Calculated properties

Compound & Space group & Theory & Magnitude of the spin contribution to the uranium magnetic moment in the presence of SOC [μB] \\
\hline
Ba2 O6 Sc1 U1 & Fm$\bar{3}$m, No. 225 & r²SCAN+U & 0.83 \\